Simulation summary

* monoclinic NaBr·2H2O (space group P21/c): r2SCAN+rVV10 B/G 3.09, longitudinal wave speed cL 3.55 km s⁻¹, transverse wave speed cT 1.69 km s⁻¹, average sound velocity 1.90 km s⁻¹, ΘD 243 K, theoretical minimum κL 0.71 W/(m K)
* monoclinic Rb2AgSbS4 (space group P21/c): r2SCAN+rVV10 B/G 2.23, longitudinal wave speed cL 3.23 km s⁻¹, transverse wave speed cT 1.71 km s⁻¹, average sound velocity 1.91 km s⁻¹, ΘD 187 K, theoretical minimum κL 0.40 W/(m K)
* orthorhombic TaCoRuPt (space group Pmmm): r2SCAN (remark: metallic, and in good metals electrons carry most of the heat) B/G 1.87, longitudinal wave speed cL 5.29 km s⁻¹, transverse wave speed cT 2.96 km s⁻¹, average sound velocity 3.29 km s⁻¹, ΘD 405 K, theoretical minimum κL 1.1 W/(m K)
* rhombohedral Sc4CoPdCu2 (space group R-3m): r2SCAN (remark: metallic, and in good metals electrons carry most of the heat) B/G 2.36, longitudinal wave speed cL 5.20 km s⁻¹, transverse wave speed cT 2.71 km s⁻¹, average sound velocity 3.03 km s⁻¹, ΘD 351 K, theoretical minimum κL 0.90 W/(m K)
* tetragonal TiNi15Sn4 (space group P4/mmm): r2SCAN (remark: metallic, and in good metals electrons carry most of the heat) B/G 2.19, longitudinal wave speed cL 5.71 km s⁻¹, transverse wave speed cT 3.04 km s⁻¹, average sound velocity 3.40 km s⁻¹, ΘD 438 K, theoretical minimum κL 1.2 W/(m K)
* tetragonal Ca2Sc2Si2O (space group I4/mmm): r2SCAN (remark: metallic, and in good metals electrons carry most of the heat) B/G 1.36, longitudinal wave speed cL 7.26 km s⁻¹, transverse wave speed cT 4.42 km s⁻¹, average sound velocity 4.89 km s⁻¹, ΘD 532 K, theoretical minimum κL 1.2 W/(m K)
* orthorhombic V2Mn3Ga (space group Cmmm): r2SCAN (remark: metallic, and in good metals electrons carry most of the heat) B/G 1.24, longitudinal wave speed cL 5.39 km s⁻¹, transverse wave speed cT 3.36 km s⁻¹, average sound velocity 3.70 km s⁻¹, ΘD 461 K, theoretical minimum κL 1.2 W/(m K)
* monoclinic CaLa2PdO6 (space group P21/c): r2SCAN B/G 2.42, longitudinal wave speed cL 6.00 km s⁻¹, transverse wave speed cT 3.10 km s⁻¹, average sound velocity 3.47 km s⁻¹, ΘD 432 K, theoretical minimum κL 1.2 W/(m K)
* VAu2Zn (space group P4/mmm): r2SCAN (remark: metallic, and in good metals electrons carry most of the heat) B/G 2.89, longitudinal wave speed cL 3.90 km s⁻¹, transverse wave speed cT 1.90 km s⁻¹, average sound velocity 2.13 km s⁻¹, ΘD 252 K, theoretical minimum κL 0.68 W/(m K)
* tetragonal CaTiRh (space group P4/nmm): r2SCAN (remark: metallic, and in good metals electrons carry most of the heat) B/G 3.49, longitudinal wave speed cL 4.15 km s⁻¹, transverse wave speed cT 1.89 km s⁻¹, average sound velocity 2.13 km s⁻¹, ΘD 226 K, theoretical minimum κL 0.56 W/(m K)
* triclinic Bi2AuF12 (space group P-1): r2SCAN+rVV10 B/G 2.24, longitudinal wave speed cL 2.26 km s⁻¹, transverse wave speed cT 1.20 km s⁻¹, average sound velocity 1.34 km s⁻¹, ΘD 163 K, theoretical minimum κL 0.44 W/(m K)
* orthorhombic Ba2WO5 (space group Pnma): r2SCAN B/G 1.88, longitudinal wave speed cL 4.59 km s⁻¹, transverse wave speed cT 2.56 km s⁻¹, average sound velocity 2.85 km s⁻¹, ΘD 342 K, theoretical minimum κL 0.88 W/(m K)
* orthorhombic GdAl (space group Cmcm): r2SCAN (remark: metallic, and in good metals electrons carry most of the heat) B/G 1.47, longitudinal wave speed cL 4.36 km s⁻¹, transverse wave speed cT 2.61 km s⁻¹, average sound velocity 2.88 km s⁻¹, ΘD 298 K, theoretical minimum κL 0.64 W/(m K)
* monoclinic Ba3NiZn3 (space group C2/m): r2SCAN (remark: metallic, and in good metals electrons carry most of the heat) B/G 3.01, longitudinal wave speed cL 2.51 km s⁻¹, transverse wave speed cT 1.20 km s⁻¹, average sound velocity 1.35 km s⁻¹, ΘD 130 K, theoretical minimum κL 0.28 W/(m K)
* MgTiZn2 (space group P4/mmm): r2SCAN (remark: metallic, and in good metals electrons carry most of the heat) B/G 1.71, longitudinal wave speed cL 5.46 km s⁻¹, transverse wave speed cT 3.13 km s⁻¹, average sound velocity 3.48 km s⁻¹, ΘD 411 K, theoretical minimum κL 1.0 W/(m K)
* Ba2Sr3Si7 (space group P-62m): r2SCAN (remark: metallic, and in good metals electrons carry most of the heat) B/G 1.53, longitudinal wave speed cL 4.96 km s⁻¹, transverse wave speed cT 2.93 km s⁻¹, average sound velocity 3.25 km s⁻¹, ΘD 324 K, theoretical minimum κL 0.68 W/(m K)
* triclinic C16H20CuMo6N6O22 (space group P-1): r2SCAN+rVV10 B/G 2.05, longitudinal wave speed cL 4.21 km s⁻¹, transverse wave speed cT 2.29 km s⁻¹, average sound velocity 2.55 km s⁻¹, ΘD 350 K, theoretical minimum κL 1.0 W/(m K)
* Au4InSb (space group Cm): r2SCAN (remark: metallic, and in good metals electrons carry most of the heat) B/G 12.2, longitudinal wave speed cL 2.74 km s⁻¹, transverse wave speed cT 0.74 km s⁻¹, average sound velocity 0.85 km s⁻¹, ΘD 90 K, theoretical minimum κL 0.30 W/(m K)
* monoclinic La8P4S3 (space group C2/m): r2SCAN+rVV10 (remark: metallic, and in good metals electrons carry most of the heat) B/G 1.75, longitudinal wave speed cL 4.94 km s⁻¹, transverse wave speed cT 2.81 km s⁻¹, average sound velocity 3.13 km s⁻¹, ΘD 306 K, theoretical minimum κL 0.64 W/(m K)
* tetragonal Sc3Ru4Si (space group P4/mmm): r2SCAN (remark: metallic, and in good metals electrons carry most of the heat) B/G 2.65, longitudinal wave speed cL 5.80 km s⁻¹, transverse wave speed cT 2.91 km s⁻¹, average sound velocity 3.26 km s⁻¹, ΘD 392 K, theoretical minimum κL 1.1 W/(m K)
* orthorhombic V3W3B8 (space group Pmm2): r2SCAN (remark: metallic, and in good metals electrons carry most of the heat) B/G 1.39, longitudinal wave speed cL 7.79 km s⁻¹, transverse wave speed cT 4.72 km s⁻¹, average sound velocity 5.22 km s⁻¹, ΘD 745 K, theoretical minimum κL 2.2 W/(m K)
* V4Mn5Zn (space group P4/mmm): r2SCAN (remark: metallic, and in good metals electrons carry most of the heat) B/G 1.23, longitudinal wave speed cL 5.53 km s⁻¹, transverse wave speed cT 3.45 km s⁻¹, average sound velocity 3.80 km s⁻¹, ΘD 474 K, theoretical minimum κL 1.2 W/(m K)
* monoclinic SrNi(CN)4·5H2O (space group C2/m): r2SCAN+rVV10 B/G 3.62, longitudinal wave speed cL 4.12 km s⁻¹, transverse wave speed cT 1.85 km s⁻¹, average sound velocity 2.09 km s⁻¹, ΘD 283 K, theoretical minimum κL 0.90 W/(m K)
* TiTa2Pd (space group P4mm): r2SCAN (remark: metallic, and in good metals electrons carry most of the heat) B/G 3.30, longitudinal wave speed cL 4.50 km s⁻¹, transverse wave speed cT 2.09 km s⁻¹, average sound velocity 2.36 km s⁻¹, ΘD 274 K, theoretical minimum κL 0.74 W/(m K)
* antiperovskite Ho3InN: r2SCAN (remark: metallic, and in good metals electrons carry most of the heat) B/G 1.33, longitudinal wave speed cL 4.52 km s⁻¹, transverse wave speed cT 2.77 km s⁻¹, average sound velocity 3.06 km s⁻¹, ΘD 327 K, theoretical minimum κL 0.72 W/(m K)
* triclinic Cu9Ti2O6(B2O5)2(BO3)2 (space group P-1): r2SCAN B/G 1.97, longitudinal wave speed cL 5.30 km s⁻¹, transverse wave speed cT 2.92 km s⁻¹, average sound velocity 3.25 km s⁻¹, ΘD 435 K, theoretical minimum κL 1.3 W/(m K)
* orthorhombic ZnGa (space group Cmcm): r2SCAN (remark: metallic, and in good metals electrons carry most of the heat) B/G 2.84, longitudinal wave speed cL 3.93 km s⁻¹, transverse wave speed cT 1.92 km s⁻¹, average sound velocity 2.16 km s⁻¹, ΘD 255 K, theoretical minimum κL 0.68 W/(m K)
* Zr2Nb2Pt (space group I4/mmm): r2SCAN (remark: metallic, and in good metals electrons carry most of the heat) B/G 3.08, longitudinal wave speed cL 4.79 km s⁻¹, transverse wave speed cT 2.28 km s⁻¹, average sound velocity 2.57 km s⁻¹, ΘD 286 K, theoretical minimum κL 0.73 W/(m K)
* hexagonal Bi2Si3O9 (space group P63/m): r2SCAN B/G 1.26, longitudinal wave speed cL 4.64 km s⁻¹, transverse wave speed cT 2.88 km s⁻¹, average sound velocity 3.17 km s⁻¹, ΘD 394 K, theoretical minimum κL 1.0 W/(m K)
* tetragonal Ba8Bi4O3 (space group I4/mmm): r2SCAN+rVV10 (remark: metallic, and in good metals electrons carry most of the heat) B/G 2.23, longitudinal wave speed cL 2.96 km s⁻¹, transverse wave speed cT 1.57 km s⁻¹, average sound velocity 1.75 km s⁻¹, ΘD 160 K, theoretical minimum κL 0.32 W/(m K)
* orthorhombic MoCr2Si6 (space group C222): r2SCAN B/G 1.28, longitudinal wave speed cL 8.88 km s⁻¹, transverse wave speed cT 5.49 km s⁻¹, average sound velocity 6.06 km s⁻¹, ΘD 783 K, theoretical minimum κL 2.1 W/(m K)
* Pu2C3-type gadolinium sesquicarbide: r2SCAN (remark: metallic, and in good metals electrons carry most of the heat) B/G 1.64, longitudinal wave speed cL 5.14 km s⁻¹, transverse wave speed cT 2.98 km s⁻¹, average sound velocity 3.30 km s⁻¹, ΘD 403 K, theoretical minimum κL 1.0 W/(m K)